HfZrCr4 (F-43m); GGA-PBEsol; net magnetisation per formula unit 0.00 Bohr magnetons
orthorhombic Zn2WO5 (C222_1, #20); r²SCAN; net magnetic moment 0.00 μB per formula unit
CaV2O4 (Pnma); PBE+U; magnetic moment 0.00 μB/formula unit
monoclinic Sr16Sn7TeO32 (P2/m, #10); r2SCANh; magnetic moment 0.00 μB/formula unit
monoclinic Tl2WO4 (C2, #5); r2SCAN+rVV10; magnetic moment per formula unit 0.00 μB
orthorhombic FeAlTiO5 (Cmc2_1, #36); r2SCAN+U; total moment μ_tot 0.00 μB per formula unit
tetragonal SrFe2ZrO6 (P4/mmm, #123); HSEsol (remark: another spin order may be lower); net moment 4.28 μB/formula unit
monoclinic Pb6TiO8 (P2_1/c, #14); SCAN; total spin moment per formula unit 0.00 μB
tetragonal Sr3Fe2O4Br2 (I4/mmm, #139); GGA-PBEsol (remark: another spin order may be lower); total spin moment per formula unit 6.42 μB
orthorhombic Ba4Co2Cr2O9 (Fmm2, #42); PBE+U; total magnetic moment 0.00 μB per formula unit
monoclinic Ca3Co5O10 (Cm, #8); r2SCAN+U (remark: the magnetic order is undecided); total spin moment per formula unit 1.00 μB
monoclinic CuMg2V2O8 (P2_1/c, #14); r²SCAN (remark: the magnetic order is undecided); total spin moment per formula unit 1.00 μB
Y3Fe4Al2 (P-1); r²SCAN; total magnetic moment per formula unit 0.00 μB
ZrCo2Si2 (I4/mmm); r²SCAN; magnetic moment 0.00 μB/formula unit
monoclinic MoSb11As12Te36 (Pm, #6); r2SCAN+rVV10; total spin moment 0.00 μB/formula unit
hexagonal Mg7Ga (P-6m2, #187); r²SCAN; magnetic moment 0.00 μB per formula unit
tetragonal AgMg2InTe4 (I-42m, #121); r2SCAN+rVV10; net magnetic moment 0.00 μB per formula unit
rhombohedral YAlO3 (R-3c, #167); BEEF-vdW; net magnetic moment 0.00 μB/formula unit
BaCoN (P42/mmc); r²SCAN; net moment 0.00 μB/formula unit
rhombohedral Cs2Pa3UO12 (R-3m, #166); r²SCAN; total magnetic moment 0.98 μB per formula unit
tetragonal LaCu2 (I4_1/amd, #141); r²SCAN; magnetic moment per formula unit 0.00 μB
Zr6Te5 (Amm2); r2SCAN+rVV10; magnetic moment 0.00 μB per formula unit
rhombohedral MgSb2Te2Se2 (R-3m, #166); r2SCAN+rVV10; total magnetic moment per formula unit 0.00 μB
Sc2NiAl4Ge2 (I4/mmm); r²SCAN; net magnetic moment 0.00 μB per formula unit